Q: What does DFT (r2SCAN) give for Cs2BeF4 (Pnma)?
A: The electron density of states mass is 0.46 m_e, the effective density of conduction states at 300 K is 7.8e+18 per cm³, the distance to the next conduction band is 0.87 eV, the hole mass is 14 m_e, the hole density of states mass is 15 m_e and the effective density of valence states at 300 K is 1.4e+21 per cm³.

Q: What does r2SCAN+U+rVV10 give for NiFe2Cl8 (C2/m)?
A: The electron density of states mass is 13 m_e, the effective density of conduction states at 300 K is 1.2e+21 per cm³, the distance to the next conduction band of its spin is 0.02 eV, the hole mass is 10 m_e, the hole density of states mass is 8.8 m_e and the effective density of valence states at 300 K is 6.6e+20 per cm³.

Task: estimate the r2SCAN+U result for La₂ZnCoO₆ (R3̄).
Answer: electron density of states mass 2.9 m_e, effective density of conduction states at 300 K 1.2e+20 per cm³, distance to the next conduction band of its spin 0.28 eV, hole mass 1.6 m_e, hole density of states mass 7.5 m_e and effective density of valence states at 300 K 5.2e+20 per cm³

Task: estimate the r2SCAN+rVV10 result for Sr₃ScP₃ (Pnma).
Answer: electron density of states mass 2.1 m_e, effective density of conduction states at 300 K 7.8e+19 per cm³, distance to the next conduction band 0.00 eV, hole mass 2.9 m_e, hole density of states mass 5.6 m_e and effective density of valence states at 300 K 3.3e+20 per cm³

Q: What does r2SCAN+rVV10 give for K₂LaSmS₄ (P2/m)?
A: The electron density of states mass is 0.88 m_e, the effective density of conduction states at 300 K is 2.1e+19 per cm³, the distance to the next conduction band is 0.06 eV, the hole mass is 1.2 m_e, the hole density of states mass is 1.8 m_e and the effective density of valence states at 300 K is 6.1e+19 per cm³.

Task: estimate the DFT (r2SCAN) result for Ba₃ZnON₂ (P4/mmm).
Answer: electron density of states mass 1.1 m_e, effective density of conduction states at 300 K 3e+19 per cm³, distance to the next conduction band 0.00 eV, hole mass 0.91 m_e, hole density of states mass 2.4 m_e and effective density of valence states at 300 K 9.5e+19 per cm³

Q: What does r2SCAN+U give for Ca₂MnPuO₆ (R3̄)?
A: The electron density of states mass is 4.7 m_e, the effective density of conduction states at 300 K is 2.6e+20 per cm³, the distance to the next conduction band of its spin is 0.00 eV, the distance to the conduction bottom of the other spin is 1.13 eV, the hole mass is 1.3 m_e and the hole density of states mass is 3.6 m_e.

Task: estimate the r2SCAN+rVV10 result for Cs2TiI6 (Fm-3m).
Answer: electron density of states mass 5.5 m_e, effective density of conduction states at 300 K 3.3e+20 per cm³, distance to the next conduction band 0.00 eV, hole mass 1.1 m_e, hole density of states mass 4.2 m_e and effective density of valence states at 300 K 2.1e+20 per cm³

Q: What does r2SCAN+rVV10 give for C₇H₈Cl₂O₄ (C2)?
A: The electron density of states mass is 7.5 m_e, the effective density of conduction states at 300 K is 5.1e+20 per cm³, the distance to the next conduction band is 0.04 eV, the hole mass is 17 m_e, the hole density of states mass is 14 m_e and the effective density of valence states at 300 K is 1.3e+21 per cm³.

Task: estimate the r2SCAN+rVV10 result for C₁₂H₂₀N₆O₈S₂Zn (C2/m).
Answer: electron density of states mass 4.0 m_e, effective density of conduction states at 300 K 2e+20 per cm³, distance to the next conduction band 0.14 eV, hole mass 4.0 m_e, hole density of states mass 6.0 m_e and effective density of valence states at 300 K 3.7e+20 per cm³

Task: estimate the r2SCAN+rVV10 result for Cs4RbK3Br8 (R-3m).
Answer: electron density of states mass 0.38 m_e, effective density of conduction states at 300 K 6e+18 per cm³, distance to the next conduction band 0.55 eV, hole mass 3.7 m_e, hole density of states mass 6.2 m_e and effective density of valence states at 300 K 3.8e+20 per cm³

Q: What does r2SCAN+rVV10 give for K₂CdHBr₅ (Cmc2₁)?
A: The electron density of states mass is 0.40 m_e, the effective density of conduction states at 300 K is 6.4e+18 per cm³, the distance to the next conduction band is 0.50 eV, the hole mass is 3.0 m_e, the hole density of states mass is 4.4 m_e and the effective density of valence states at 300 K is 2.3e+20 per cm³.

Task: estimate the r2SCAN+rVV10 result for C8H8N2O3 (P-1).
Answer: electron density of states mass 5.7 m_e, effective density of conduction states at 300 K 3.4e+20 per cm³, distance to the next conduction band 0.04 eV, hole mass 3.4 m_e, hole density of states mass 7.5 m_e and effective density of valence states at 300 K 5.2e+20 per cm³

Task: estimate the DFT (r2SCAN) result for Lu₃TaO₇ (Cmcm).
Answer: electron density of states mass 7.5 m_e, effective density of conduction states at 300 K 5.2e+20 per cm³, distance to the next conduction band 0.32 eV, hole mass 2.3 m_e, hole density of states mass 2.6 m_e and effective density of valence states at 300 K 1.1e+20 per cm³

Q: What does r2SCAN+rVV10 give for SrTbCuTe₃ (Cmcm)?
A: The electron density of states mass is 0.64 m_e, the effective density of conduction states at 300 K is 1.3e+19 per cm³, the distance to the next conduction band is 0.29 eV, the hole mass is 0.56 m_e, the hole density of states mass is 0.93 m_e and the effective density of valence states at 300 K is 2.3e+19 per cm³.

Task: estimate the r2SCAN+rVV10 result for C₈H₁₅B₉O₂Ru (P2₁).
Answer: electron density of states mass 3.5 m_e, effective density of conduction states at 300 K 1.7e+20 per cm³, distance to the next conduction band 0.00 eV, hole mass 24 m_e, hole density of states mass 16 m_e and effective density of valence states at 300 K 1.7e+21 per cm³

Task: estimate the r2SCAN+rVV10 result for PmAcS₃ (Pnma).
Answer: electron density of states mass 0.43 m_e, effective density of conduction states at 300 K 7.2e+18 per cm³, distance to the next conduction band 0.50 eV, hole mass 1.2 m_e, hole density of states mass 2.2 m_e and effective density of valence states at 300 K 8.2e+19 per cm³

Task: estimate the DFT (r2SCAN) result for KPdHfF₇ (Pnna).
Answer: electron density of states mass 14 m_e, effective density of conduction states at 300 K 1.3e+21 per cm³, distance to the next conduction band of its spin 0.00 eV, hole mass 15 m_e, hole density of states mass 13 m_e and effective density of valence states at 300 K 1.1e+21 per cm³

Task: estimate the DFT (r2SCAN) result for Ra₃Ir₂H₁₂ (P3̄m1).
Answer: electron density of states mass 1.6 m_e, effective density of conduction states at 300 K 4.9e+19 per cm³, distance to the next conduction band 0.84 eV, hole mass 17 m_e, hole density of states mass 24 m_e and effective density of valence states at 300 K 3e+21 per cm³

Q: What does DFT (r2SCAN) give for Ba₂PaN₃ (C2/m)?
A: The electron density of states mass is 2.2 m_e, the effective density of conduction states at 300 K is 8.1e+19 per cm³, the distance to the next conduction band is 0.63 eV, the hole mass is 0.80 m_e, the hole density of states mass is 3.0 m_e and the effective density of valence states at 300 K is 1.3e+20 per cm³.

Q: What does DFT (r2SCAN) give for Ba₆ThO₈ (Fm3̄m)?
A: The electron density of states mass is 1.7 m_e, the effective density of conduction states at 300 K is 5.4e+19 per cm³, the distance to the next conduction band is 0.00 eV, the hole mass is 1.8 m_e, the hole density of states mass is 4.2 m_e and the effective density of valence states at 300 K is 2.2e+20 per cm³.

Task: estimate the DFT (r2SCAN) result for K₂MgSnO₄ (I4̄).
Answer: electron density of states mass 0.44 m_e, effective density of conduction states at 300 K 7.4e+18 per cm³, distance to the next conduction band 3.94 eV, hole mass 10 m_e, hole density of states mass 22 m_e and effective density of valence states at 300 K 2.7e+21 per cm³

Q: What does DFT (r2SCAN) give for KTa(AsO₄)₂ (C2/m)?
A: The electron density of states mass is 1.6 m_e, the effective density of conduction states at 300 K is 4.9e+19 per cm³, the distance to the next conduction band is 0.78 eV, the hole mass is 5.3 m_e, the hole density of states mass is 6.2 m_e and the effective density of valence states at 300 K is 3.9e+20 per cm³.

Task: estimate the r2SCAN+U result for orthorhombic NH₄MnF₃.
Answer: electron density of states mass 0.51 m_e, effective density of conduction states at 300 K 9.2e+18 per cm³, distance to the next conduction band of its spin 1.44 eV, hole mass 8.7 m_e, hole density of states mass 18 m_e and effective density of valence states at 300 K 2e+21 per cm³

Q: What does r2SCAN+rVV10 give for C18H20Li2O12 (P-1)?
A: The electron density of states mass is 17 m_e, the effective density of conduction states at 300 K is 1.8e+21 per cm³, the distance to the next conduction band is 1.01 eV, the hole mass is 1.6 m_e, the hole density of states mass is 2.8 m_e and the effective density of valence states at 300 K is 1.2e+20 per cm³.

Task: estimate the DFT (r2SCAN) result for Na2Cr2SbS6 (C2/m).
Answer: electron density of states mass 1.8 m_e, effective density of conduction states at 300 K 5.9e+19 per cm³, distance to the next conduction band of its spin 0.71 eV, distance to the conduction bottom of the other spin 1.27 eV, hole mass 1.5 m_e and hole density of states mass 3.5 m_e

Task: estimate the DFT (r2SCAN) result for SrMgB₂O₅ (P2₁/c).
Answer: electron density of states mass 0.50 m_e, effective density of conduction states at 300 K 9e+18 per cm³, distance to the next conduction band 0.87 eV, hole mass 5.5 m_e, hole density of states mass 8.0 m_e and effective density of valence states at 300 K 5.7e+20 per cm³

Task: estimate the r2SCAN+rVV10 result for KLi₂Br₃ (Immm).
Answer: electron density of states mass 0.38 m_e, effective density of conduction states at 300 K 5.8e+18 per cm³, distance to the next conduction band 1.74 eV, hole mass 1.2 m_e, hole density of states mass 1.3 m_e and effective density of valence states at 300 K 3.6e+19 per cm³

Q: What does r2SCAN+rVV10 give for Ca₃BiP (Pnma)?
A: The electron density of states mass is 0.35 m_e, the effective density of conduction states at 300 K is 5.1e+18 per cm³, the distance to the next conduction band is 0.00 eV, the hole mass is 0.64 m_e, the hole density of states mass is 0.72 m_e and the effective density of valence states at 300 K is 1.5e+19 per cm³.

Task: estimate the r2SCAN+rVV10 result for C14H12F2N6O2S (P-1).
Answer: electron density of states mass 5.5 m_e, effective density of conduction states at 300 K 3.2e+20 per cm³, distance to the next conduction band 0.15 eV, hole mass 14 m_e, hole density of states mass 7.9 m_e and effective density of valence states at 300 K 5.6e+20 per cm³

Task: estimate the r2SCAN+U result for CoFe₂(PO₄)₃ (R3̄c).
Answer: electron density of states mass 11 m_e, effective density of conduction states at 300 K 9.3e+20 per cm³, distance to the next conduction band of its spin 0.13 eV, hole mass 4.1 m_e, hole density of states mass 6.3 m_e and effective density of valence states at 300 K 4e+20 per cm³

Q: What does DFT (r2SCAN) give for Ag₂B₄O₇ (P1̄)?
A: The electron density of states mass is 0.64 m_e, the effective density of conduction states at 300 K is 1.3e+19 per cm³, the distance to the next conduction band is 1.02 eV, the hole mass is 42 m_e, the hole density of states mass is 18 m_e and the effective density of valence states at 300 K is 1.9e+21 per cm³.